Computed values

LiCuInAlTe4 (I-4)
functional: HSE12
volume of the conventional unit cell: 480.2 Å³
number of formula units Z: 2

TiNi2Cu (I-4m2)
functional: GGA-PBEsol
volume of the conventional unit cell: 92.87 Å³
number of formula units Z: 2
volume per atom: 11.61 Å³

pyrite-type PbO2
functional: r²SCAN+rVV10
volume of the conventional unit cell (Z = 4): 153.0 Å³

NbWC2 (No. 25)
functional: optB86b-vdW
volume of the conventional unit cell: 44.17 Å³
number of atoms in the cell: 4

L10 AlTi
functional: HSE06 hybrid DFT
volume of the conventional unit cell: 32.04 Å³
number of formula units Z: 1

SnCuAg2 (No. 156)
functional: DFT-LDA
volume of the conventional unit cell (Z = 1): 68.21 Å³
volume per atom: 17.05 Å³

Al5TaTi4 (No. 123)
functional: r2SCAN meta-GGA
volume of the conventional unit cell: 161.7 Å³
number of formula units Z: 1

MnCaBa2O6 (No. 225)
functional: r2SCAN meta-GGA
volume of the conventional unit cell: 561.4 Å³
number of atoms in the cell: 40

CoTh2C (No. 63)
functional: r2SCAN meta-GGA
volume of the conventional unit cell: 316.2 Å³
number of formula units Z: 4

Co2PtFe8 (C2/m)
functional: GGA-PBEsol
volume of the conventional unit cell: 254.7 Å³
number of atoms in the cell: 22

GeTeSe (No. 24)
functional: r²SCAN+rVV10
volume of the conventional unit cell: 368.9 Å³
number of formula units Z: 4

AgHgN (P-6m2)
functional: SevenNet-l3i5 (machine-learned potential)
volume of the conventional unit cell: 58.73 Å³
number of formula units Z: 1

HfGeO4 (Cmmm)
functional: MACE-MPA-0 (machine-learned potential)
volume of the conventional unit cell (Z = 2): 134.3 Å³
volume per atom: 11.20 Å³

InMgSbTe (No. 160)
functional: r²SCAN+rVV10
volume of the conventional unit cell (hexagonal axes): 411.2 Å³
number of formula units Z: 3

KGaPo2 (I4/mcm)
functional: r2SCAN meta-GGA
volume of the conventional unit cell: 559.8 Å³
number of formula units Z: 4

TaSbSe5 (I4mm)
functional: DFT-LDA
volume of the conventional unit cell (14 atoms): 610.1 Å³

ZrCdSeO6 (No. 149)
functional: LDA+U
volume of the conventional unit cell: 106.9 Å³
number of formula units Z: 1

CuNiZr4 (No. 97)
functional: MACE-MPA-0 (machine-learned potential)
volume of the conventional unit cell (12 atoms): 228.2 Å³
volume per atom: 19.01 Å³

PbSi5C5Sn (No. 156)
functional: rev-vdW-DF2
volume of the conventional unit cell (12 atoms): 163.4 Å³

PdNi3 (No. 139)
functional: MACE-MPA-0 (machine-learned potential)
volume of the conventional unit cell (16 atoms): 193.9 Å³

MoWSb2I2 (No. 187)
functional: DFT-LDA
volume of the conventional unit cell: 138.6 Å³
number of formula units Z: 1
volume per atom: 23.10 Å³

langasite-type SnGa5La3O14
functional: r²SCANh
volume of the conventional unit cell: 304.8 Å³
number of atoms in the cell: 23
volume per atom: 13.25 Å³

Sb2Ge2O7 (No. 12)
functional: HSE06 hybrid DFT
volume of the conventional unit cell (22 atoms): 303.0 Å³

WTiO5 (No. 38)
functional: PET-OMat-S (machine-learned potential)
volume of the conventional unit cell (14 atoms): 188.2 Å³